Simulation summary

formula; symmetry; theory; remark; result
BiGaTiS5; P-1; r2SCAN+rVV10; -; "unit-cell volume 1454 Å³; number of formula units Z 8"
Ba3V4O13; C2/c; revPBE; it relaxed far from the starting structure; "volume of the conventional unit cell (Z = 4) 1478 Å³; volume per atom 18.48 Å³"
As2Au3In3N2; P4mm; PBEsol; -; "unit cell volume 191.4 Å³; number of atoms in the cell 10"
copper magnesium aluminum oxide CuMg30AlO32; P4/mmm; HSE06; -; "conventional cell volume 592.6 Å³; number of atoms in the cell 64"
Al2Mo3N6; P6322; r2SCAN; -; "unit-cell volume 212.1 Å³; number of formula units Z 2"
cesium holmium zinc telluride CsHoZnTe3; Cmcm; revPBE+D3; -; "unit cell volume 828.7 Å³; number of formula units Z 4; volume per atom 34.53 Å³"
RbSrIrH6; F-43m; r2SCAN; -; "cell volume 497.1 Å³; number of atoms in the cell 36"
Al2B2N3P; P3m1; PBEsol; -; "volume of the unit cell 78.49 Å³; number of formula units Z 1; volume per atom 9.811 Å³"
strontium magnesium telluride SrMg2Te3; P-3m1; PBEsol; -; unit cell volume (Z = 1) 173.9 Å³
H5Se8Ti3; P-1; r2SCAN+D4; -; volume of the conventional unit cell (16 atoms) 320.2 Å³
AlBP2; P-6m2; LDA; -; "unit-cell volume (16 atoms) 231.3 Å³; volume per atom 14.46 Å³"
RhCo2Al3 intermetallic; P4/mmm; PBEsol; -; cell volume (Z = 1) 71.44 Å³
ReWS4; R3m; rev-vdW-DF2; -; "unit cell volume (hexagonal axes, 18 atoms) 320.8 Å³; volume per atom 17.82 Å³"
ZrAl6 intermetallic; C2/m; r2SCAN; -; "volume of the unit cell (14 atoms) 242.4 Å³; volume per atom 17.31 Å³"
Gd3Co3Ga intermetallic; Cmcm; r2SCAN; -; "volume of the conventional unit cell 552.4 Å³; number of formula units Z 4; volume per atom 19.73 Å³"
BaLaCuBO5; P4bm; r2SCAN; -; "unit cell volume 235.4 Å³; number of formula units Z 2"
Cu2Se2SiTe; Imm2; PET-MAD-S 1.6 (machine-learned potential); -; cell volume (12 atoms) 269.5 Å³
InAl2PSb2; P3m1; PET-MAD-S 1.6 (machine-learned potential); -; "volume of the unit cell 168.1 Å³; number of atoms in the cell 6"
WRh intermetallic; Pmma; PET-OMat-S (machine-learned potential); -; "unit-cell volume (Z = 2) 59.72 Å³; volume per atom 14.93 Å³"
TeSe2; C2; HSE06+D3; -; "conventional cell volume 182.7 Å³; number of atoms in the cell 6"
B3GaN2P2; P3m1; rev-vdW-DF2; -; cell volume V (8 atoms) 112.7 Å³
strontium chromium fluoride Sr2CrF6; Immm; r2SCAN+U; -; "conventional cell volume 263.7 Å³; number of formula units Z 2"
alpha-GeSe; Pnma; r2SCAN+rVV10; -; "cell volume V 189.8 Å³; number of formula units Z 4"
ScRhAu2 intermetallic; I4/mmm; SevenNet-0 (machine-learned potential); doubtful: it relaxed to a cell whose proportions differ from the given one's by over 8%; "unit-cell volume 136.5 Å³; number of atoms in the cell 8"